First-principles data

According to HSE06 hybrid DFT, the H interstitial in W3Se4S2 in P-6m2 (remark: The perfect crystal gains by a distortion that a defect or a carrier set off in another calculation, so it is probably unstable at 0 K, and these numbers are for the undistorted form) has a transition level above valence band (+1/0) of 1.02 eV and a transition level below conduction band (+1/0) of 0.06 eV.
At the HSE06 hybrid DFT level, substitutional F on the O site in Bi2GeO5 in Cmc2_1 (Wyckoff site 8b, x = 0.1, y = 0.17, z = 0.41) shows a transition level above valence band (+1/-1) of 2.96 eV and a transition level below conduction band (+1/-1) of 0.83 eV.